DFT results

Sc4AgRh3 in Im-3m by PBEsol => direction-averaged CLTE at 300 K 10.62 ppm/K, macroscopic Grüneisen parameter at 300 K 1.847, Cp (300 K) 195.12 J/(mol K), S(298.15 K) 274.64 J/(mol K)